Calculated properties

ReO3-type calcium zirconium hexafluoride was studied in DFT-LDA, where its conventional cell volume equals 591.7 Å³, its number of formula units Z equals 4 and its volume per atom equals 18.49 Å³.

Co17Ni12 intermetallic (No. 217) was studied in r2SCAN meta-GGA, where its unit-cell volume (Z = 2) equals 628.7 Å³.

Sc2RhIn intermetallic (No. 225) was studied in r2SCAN meta-GGA, where its volume of the conventional unit cell equals 309.6 Å³ and its number of formula units Z equals 4.

Ba4Sn11NbO16 (Pm) was studied in r2SCAN meta-GGA, where its volume of the unit cell (Z = 1) equals 623.4 Å³.

gamma-copper monoiodide (No. 216) was studied in DFT (PBEsol), where its unit cell volume equals 209.9 Å³, its number of atoms in the cell equals 8 and its volume per atom equals 26.23 Å³.

MgAu4CuAl2 (R-3m) was studied in r²SCAN+D3(BJ)-ATM, where its unit cell volume (hexagonal axes) equals 376.8 Å³ and its number of formula units Z equals 3.

HfV intermetallic (No. 187) was studied in rVV10, where its cell volume V equals 37.49 Å³ and its number of formula units Z equals 1.

InS4 (indium sulfide) (No. 82) was studied in HSE06 hybrid DFT, where its conventional cell volume equals 784.8 Å³ and its number of formula units Z equals 4.

Within r²SCAN+D3(BJ), P4SeS (No. 2) is found to have a cell volume of 243.9 Å³ and a number of formula units Z of 2.

Within PET-OMat-S+D3(BJ) (machine-learned potential), C11H24Cl6Ga2Te2 (P-1) is found to have a unit-cell volume of 1160 Å³ and a number of atoms in the cell of 90.

LuRh2Sn intermetallic (No. 139) was studied in DFT (PBEsol), where its unit cell volume equals 136.2 Å³ and its number of atoms in the cell equals 8.

Within SOGGA11, Ti2NbSn intermetallic (No. 123) is found to have a unit-cell volume (Z = 1) of 75.50 Å³.

Within SCAN, ordered Ba0.5Sr0.5HfO3 (No. 123) is found to have a unit-cell volume (10 atoms) of 140.1 Å³.

Within r²SCAN+U, Tl2Ba5Mn5(SO4)12 (P2) is found to have a volume of the unit cell of 1035 Å³ and a number of formula units Z of 1.

Within r2SCAN meta-GGA, InGa6Sb5As2 (R3m) is found to have a volume of the conventional unit cell (hexagonal axes) of 1174 Å³ and a number of atoms in the cell of 42.

Ag5GaBr8 (silver gallium bromide) (No. 119) was studied in r²SCAN+rVV10, where its conventional cell volume equals 877.8 Å³ and its number of formula units Z equals 2.